First-principles data

monoclinic BaPd2Sn [C2/m, #12] | HSE06 | volume 26.0 Å³/atom